Computed values

| compound | symmetry | method | remark | result |
|---|---|---|---|---|
| Sc2Ga2SbN5 | I-4m2 | DFT-PBEsol | - | unit cell volume (Z = 2) 275.9 Å³ |
| Fe6Al5Ga3 | Pm | DFT-PBEsol | - | unit cell volume 183.2 Å³; number of formula units Z 1 |
| Fe2Ni | Fd-3m | DFT-r2SCAN | - | cell volume V 287.8 Å³; number of formula units Z 8 |
| Ba2TiSnO6 | P4/mmm | DFT-PBE | - | conventional cell volume (10 atoms) 139.1 Å³; volume per atom 13.91 Å³ |
| La2Ni2O7 | Fd-3m | PET-OMAD-S (machine-learned potential) | - | volume of the conventional unit cell 1067 Å³; number of formula units Z 8 |
| Er4CuS3 | Pm-3m | DFT-r2SCAN | - | unit cell volume 166.0 Å³; number of formula units Z 1 |
| Cu3Au-type SnNi3 | - | PET-OMat-S (machine-learned potential) | - | volume of the unit cell (Z = 1) 51.61 Å³ |
| Ra2PtAmO6 | Fm-3m | DFT-r2SCAN | - | conventional cell volume (Z = 4) 611.6 Å³ |
| CeOs4P12 | Im-3 | RPBE | - | unit-cell volume 542.3 Å³; number of atoms in the cell 34 |
| SnZrI5Cl | P1 | PET-OMAD-S (machine-learned potential) | - | unit cell volume (8 atoms) 298.8 Å³; volume per atom 37.35 Å³ |
| Sc4AsP2Te | Cmmm | DFT-r2SCAN | - | unit-cell volume 333.0 Å³; number of atoms in the cell 16 |
| HfVSe3Te | Pm | rVV10 | - | cell volume 296.6 Å³; number of atoms in the cell 12 |
| ZrZnGa2 | P4/mmm | vdW-DF2 | - | unit cell volume 74.05 Å³; number of formula units Z 1 |
| RbAgCl2 | Pa-3 | DFT-r2SCAN | - | conventional cell volume (16 atoms) 513.0 Å³ |
| La3Pb | Pm-3m | DFT-PBE | - | unit cell volume (Z = 1) 132.0 Å³ |
| SnMoO4 | I41md | CHGNet 0.3.0 (machine-learned potential) | - | unit-cell volume 298.7 Å³; number of formula units Z 4 |
| Ca2Pt7AlP3 | I-4m2 | DFT-r2SCAN | - | unit cell volume 433.7 Å³; number of atoms in the cell 26 |
| B2 ZrCo | Pm-3m | BLYP | - | cell volume V (Z = 1) 33.82 Å³ |
| lithium vanadium disulfide (LiVS2) | C2/m | DFT-r2SCAN | - | conventional cell volume 126.2 Å³; number of atoms in the cell 8; volume per atom 15.78 Å³ |
| Rh2BeSi | Fm-3m | DFT-r2SCAN | - | cell volume (16 atoms) 184.5 Å³ |
| LiAgAu2 | P4/mmm | DFT-r2SCAN | - | unit cell volume 65.32 Å³; number of formula units Z 1 |
| B20 ruthenium monosilicide | - | WC | - | cell volume V (Z = 4) 104.3 Å³ |
| baddeleyite-type NbNO | P21/c | optB86b-vdW | - | unit cell volume (12 atoms) 131.6 Å³ |
| YGaTe2 | Amm2 | MS-PBEl | doubtful: this method may have relaxed the cell to another structure than the given one | conventional cell volume 213.5 Å³; number of formula units Z 2 |
| In5PBi2Sb2 | R3m | DFT-PBEsol | - | unit cell volume (hexagonal axes) 1018 Å³; number of formula units Z 3; volume per atom 33.94 Å³ |
| Pb3ZrTi2O9 | Pm | MACE-MPA-0+D3(BJ) (machine-learned potential) | - | conventional cell volume 203.8 Å³; number of atoms in the cell 15; volume per atom 13.58 Å³ |
| LiPd(IO3)4 | P-1 | r2SCAN+rVV10 | - | cell volume V (Z = 1) 251.8 Å³ |
| Ge5Sb2Te5 | Cm | r2SCAN+D4 | - | unit cell volume 681.4 Å³; number of atoms in the cell 24 |
| NbTiAl | Imma | DFT-PBEsol | - | unit cell volume (Z = 4) 197.4 Å³ |
| hexagonal lanthanum sesquioxide | - | RPBE | - | unit-cell volume (5 atoms) 85.56 Å³ |
| Fe2CoNi3 | P2/m | DFT-r2SCAN | - | volume of the conventional unit cell (6 atoms) 66.07 Å³ |
| sodium lanthanum oxide (NaLaO2) | R-3m | PET-OMat-S (machine-learned potential) | - | volume of the unit cell (hexagonal axes) 197.9 Å³; number of atoms in the cell 12 |